Simulation summary

DFT-r2SCAN gives Ga9Zr3H (P-3m1) a unit cell volume (13 atoms) of 208.8 Å³.
r²SCAN+rVV10 gives Ba2HgGe (Fm-3m) a unit-cell volume of 535.5 Å³ and a number of atoms in the cell of 16.
DFT-PBEsol gives CuLa2Ba (R-3m) a volume of the conventional unit cell (hexagonal axes) of 416.8 Å³ and a number of formula units Z of 3.
optB88-vdW gives W3MoGeSi7 (Pmm2) a volume of the unit cell (12 atoms) of 169.2 Å³ and a volume per atom of 14.10 Å³.
DFT (LDA) predicts that Mg3NF3 (Pm-3m) has a unit cell volume (Z = 1) of 73.78 Å³.
optB88-vdW gives InHf2N (R3m) a volume of the conventional unit cell (hexagonal axes) of 202.9 Å³ and a number of atoms in the cell of 12.
DFT-HSE06 gives BiIn2Ca (C2/m) a cell volume of 227.1 Å³ and a number of atoms in the cell of 8.
DFT (LDA) gives ZnPb2STe2 (P-3m1) a cell volume V (6 atoms) of 156.5 Å³.
r²SCAN+U predicts that Cr2O3F (P1) has a conventional cell volume (18 atoms) of 178.7 Å³ and a volume per atom of 9.930 Å³.
PBE0 predicts that Al5Bi3O12 (Ia-3d) has a unit cell volume of 1838 Å³ and a number of atoms in the cell of 160.
MACE-MPA-0 (machine-learned potential) predicts that Al2SrSi2 (P-3m1) has a unit cell volume of 112.8 Å³ and a number of atoms in the cell of 5.
r²SCAN+U predicts that CoCrO5P (C2/c) has a unit cell volume of 346.2 Å³ and a number of formula units Z of 4.
rMS-RPBEl predicts that Ag3Pt (I4/mmm) has a cell volume V (8 atoms) of 132.1 Å³ and a volume per atom of 16.51 Å³.
vdW-DF predicts that VWPt6 (P-6m2) has a conventional cell volume of 126.9 Å³ and a number of formula units Z of 1.
r²SCAN+D3(BJ) predicts that SbP5 (Cm) has a unit-cell volume (Z = 2) of 257.6 Å³.
r²SCAN+rVV10 gives Mo3Se4 (R-3) a unit cell volume (hexagonal axes, Z = 6) of 898.0 Å³.
SG4 gives W4SO7 (R3) a unit cell volume (hexagonal axes, Z = 3) of 383.9 Å³.
DFT-r2SCAN predicts that Sb3AlP4 (P-4m2) has a cell volume of 207.2 Å³ and a number of atoms in the cell of 8.
DFT-r2SCAN predicts that CaSrSbF2 (I4mm) has a cell volume V of 212.9 Å³, a number of atoms in the cell of 10 and a volume per atom of 21.29 Å³.
DFT-HSE06 predicts that Ga2SrP2 (R-3m) has a volume of the conventional unit cell (hexagonal axes, 15 atoms) of 336.9 Å³.
r²SCAN+SOC predicts that Ti2CGe (R3m) has a unit cell volume (hexagonal axes, 12 atoms) of 160.1 Å³.
DFT-r2SCAN gives Pd4CoFe5 (Pmmm) a volume of the conventional unit cell (10 atoms) of 133.2 Å³.
DFT-PBE gives AlInO3 (Pm-3m) a cell volume (Z = 1) of 51.42 Å³ and a volume per atom of 10.28 Å³.
DFT-r2SCAN gives TaW (Cmmm) a unit-cell volume of 67.16 Å³ and a number of atoms in the cell of 4.